Simulation summary

| crystal | space group | method | free-carrier plasma frequency [eV] | Fermi velocity v_F (rms) [×10⁵ m/s] | ρλ [×10⁻¹⁶ Ω m²] | lowest plasma frequency ω_p [eV] | largest principal plasma frequency [eV] | ρλ along the most favorable axis [×10⁻¹⁶ Ω m²] |
|---|---|---|---|---|---|---|---|---|
| Ca₄GaSi₃ | Pmm2 | r²SCAN | 2.46 | 5.16 | 44.4 | 0.60 | 3.34 | 23.4 |
| Sr₂Pd₃In₆ | P-62m | r²SCAN | 4.53 | 7.13 | 17.8 | 4.30 | 4.96 | 14.5 |
| Zr₂MnIr | P4/mmm | r²SCAN | 3.38 | 3.58 | 16.5 | 1.18 | 4.05 | 11.6 |
| BaLa4Au5 | P4/mmm | r²SCAN | 4.29 | 5.08 | 14.4 | 3.32 | 4.70 | 12.0 |
| MnPd₅Sn₃ | P6₃/mcm | r²SCAN | 4.10 | 6.34 | 19.8 | 3.90 | 4.47 | 15.3 |
| Y2Zn3Al | Cm | r²SCAN | 3.42 | 4.39 | 19.7 | 3.16 | 3.74 | 17.0 |
| V₂Co₁₂P₇ | P-6 | r²SCAN | 1.28 | 1.75 | 58.7 | 1.18 | 1.46 | 42.6 |
| La₈RuIr₂Pd | P2/m | r²SCAN | 2.36 | 2.87 | 27.5 | 2.28 | 2.45 | 25.8 |